DFT results

crystal & symmetry & method & remark & result \\
\hline
Pb2ScNbO6 & P4/mmm & BEEF-vdW & - & cell volume V 138.9 Å³; number of atoms in the cell 10; volume per atom 13.89 Å³ \\
SiPbN2F2 & Cmmm & DFT-PBE & - & cell volume V (Z = 2) 160.8 Å³; volume per atom 13.40 Å³ \\
Ta2NiAl3 & P6_3/mmc & DFT-PBEsol & - & cell volume V (12 atoms) 173.4 Å³ \\
Y6NiAl2 & P-62m & DFT-r2SCAN & - & cell volume V (Z = 1) 239.3 Å³ \\
LiPt2Al & Fm-3m & DFT-r2SCAN & - & cell volume V (Z = 4) 212.3 Å³; volume per atom 13.27 Å³ \\
NaCaBiSe3 & Cc & r2SCAN+rVV10 & - & cell volume V (Z = 4) 629.8 Å³ \\
Ti2PoO6 & Pbcn & r2SCANh & - & cell volume V 406.1 Å³; number of atoms in the cell 36 \\
CrRu3 & Pmmn & r2SCAN+rVV10 & - & cell volume V 103.4 Å³; number of atoms in the cell 8 \\
Ba3Hf3Sb5P & Cm & DFT-HSE06 & - & cell volume V (24 atoms) 740.0 Å³ \\
Mn3FeBi4 & P-3m1 & DFT-r2SCAN & - & cell volume V (Z = 1) 189.5 Å³ \\
orthorhombic LaFeO3 & Pnma & DFT-r2SCAN & - & cell volume V (Z = 4) 242.8 Å³ \\
BaSrZrSnO6 & Pmmm & DFT-PBEsol & - & cell volume V (Z = 1) 140.8 Å³; volume per atom 14.08 Å³ \\
MgZrCoIn & F-43m & PET-OMat-S (machine-learned potential) & - & cell volume V 276.7 Å³; number of formula units Z 4 \\
GdN & Fm-3m & DFT-r2SCAN & - & cell volume V 123.0 Å³; number of formula units Z 4 \\
ScInYN3 & P-3m1 & DFT-PBE & - & cell volume V (12 atoms) 157.1 Å³ \\
M'-TbTaO4 & - & DFT-HSE06 & - & cell volume V (Z = 2) 148.4 Å³; volume per atom 12.37 Å³ \\
K2Pb2S3 & P2_1/m & DFT-PBEsol & - & cell volume V 464.9 Å³; number of formula units Z 2 \\
AgBI4 & Cc & DFT-r2SCAN & - & cell volume V (24 atoms) 935.0 Å³ \\
PbCdTe2 & R-3m & DFT-PBE & - & cell volume V (hexagonal axes) 383.2 Å³; number of atoms in the cell 12 \\
corundum-type In2O3 & R-3c & DFT-r2SCAN & - & cell volume V (hexagonal axes, 30 atoms) 384.4 Å³ \\
Gd3GaO & Pm-3m & DFT-PBEsol & not the ground state & cell volume V (5 atoms) 103.7 Å³; volume per atom 20.74 Å³ \\
K2NaBiF6 & P4/mmm & AM05 & - & cell volume V 193.0 Å³; number of atoms in the cell 10 \\
Zr3N4 & P63/m & DFT-PBE & - & cell volume V 241.8 Å³; number of formula units Z 2 \\
TiGeO4 & F-43m & DFT-PBE & - & cell volume V 561.7 Å³; number of atoms in the cell 24 \\
Nb2Ru & P-3m1 & DFT-r2SCAN & - & cell volume V (Z = 2) 98.10 Å³ \\
Li2Ca & Fd-3m & DFT (LDA) & - & cell volume V 613.9 Å³; number of atoms in the cell 24 \\
Zr4V3CrGe4 & C2/m & DFT-PBEsol & - & cell volume V 390.5 Å³; number of atoms in the cell 24 \\
stannite-type Ag2ZnGeS4 & - & DFT-PBEsol & - & cell volume V (16 atoms) 333.5 Å³ \\
MoReS2Te2 & Pm & PBE+D3(BJ) & - & cell volume V 249.1 Å³; number of atoms in the cell 12; volume per atom 20.76 Å³ \\
Na3LiI4 & P-43m & PET-OMAD-S (machine-learned potential) & - & cell volume V (8 atoms) 324.8 Å³ \\
Mn2MoN3 & Cmcm & DFT-PBE & - & cell volume V 229.2 Å³; number of atoms in the cell 24 \\
RbAlIn2I6 & R3 & DFT-r2SCAN & - & cell volume V (hexagonal axes) 1339 Å³; number of atoms in the cell 30; volume per atom 44.64 Å³ \\